First-principles data

compound, space group, case, method, remark, result, lab value
SiO2 (010) surface, P-1, "outermost layer O, subsurface Si, from the bulk band edges", r²SCAN, -, surface ionization potential 9.85 eV, SiO2 (amorphous): surface ionisation energy 9.4 eV
NaPrTe2, Fd-3m, "missing Te atom, in the growth that favours it most", r2SCAN+rVV10 with HSE06 band edges, further charges may be stable, defect formation energy of the +2 charge state for E_F at the valence band edge -0.98 eV; defect formation energy of the +1 charge state for E_F at the valence band edge 0.14 eV, -
Cu(001)/scheelite-structured CaWO4(001) interface, -, -, r2SCAN+rVV10 with HSE06 band edges, -, electron injection barrier 0.986 eV, -
FeNi2Ir, I-4m2, -, r2SCAN with spin–orbit coupling, -, Fe orbital moment for magnetization along the c axis 0.076 μB; μ_orb of Fe (spins ∥ a) 0.087 μB, -